compound, space group, method, net magnetic moment [μB/formula unit]
V4PoTe3, Pmm2, r²SCAN+rVV10, 0.00
AsBr2HfN, P21/m, r²SCAN+D4, 0.00
AgCu2O4Pt, Pnnm, r2SCAN meta-GGA, 0.00
paraelectric LiNbO3, -, r2SCAN meta-GGA, 0.00
Co4Pt3Rh, C2/m, DFT (PBEsol), 8.73
Ti2CoCu, P4/mmm, r2SCAN meta-GGA, 0.0
Ti2NbFe5B2, P4/mbm, r2SCAN meta-GGA, 0.00
τ-AlMn, P4/mmm, r2SCAN meta-GGA, 0.00